{"formula": "BaAu2Si", "sg": "I-42d", "xc": "r2SCAN meta-GGA", "plasmonic quality factor −ε1/ε2 at 633 nm": 0.32, "solar energy absorption of an opaque layer [%]": 49, "VLT (10 nm film) [%]": 45, "spectral width of the hyperbolic regime [eV]": 0.00, "average interband contribution to Im(ε) in the 800–2500 nm range": 36}
{"formula": "BaPtGe", "sg": "Pnma", "xc": "r2SCAN meta-GGA", "plasmonic quality factor −ε1/ε2 at 633 nm": 0.12, "solar energy absorption of an opaque layer [%]": 52, "VLT (10 nm film) [%]": 41, "spectral width of the hyperbolic regime [eV]": 0.00, "average interband contribution to Im(ε) in the 800–2500 nm range": 27}